Crystal  Space group  Functional  Upper-to-lower edge frequency ratio of the lowest phonon band gap (r2SCAN, 1 if no gap)  E_ZPE (r2SCAN) [meV atom⁻¹]  DFT (r2SCAN) vibrational entropy at T = 298 K [J/(mol K)]
Zr3C2N  P-3m1  r²SCAN, harmonic  1.16  67.3  105.0
hexagonal Y4SnN3  P63/mmc  r²SCAN+rVV10, harmonic  1.11  48.0  202.4
tetragonal MgRe2Al  P4mm  r²SCAN, harmonic  1  42.5  105.2
trigonal GaSiO3  P-31m  r²SCAN, harmonic  1  91.0  63.5
monoclinic BiHg8Cd7O16  C2/m  r²SCAN, harmonic  1.06  43.5  1030
RbNiN2  P4/mmm  r²SCAN, harmonic  1.54  69.2  122.0
trigonal ScPt2In2  P-3m1  r²SCAN, harmonic  1.11  23.8  200.0
trigonal GaGeO3  P-31m  r²SCAN, harmonic  1.17  73.5  84.0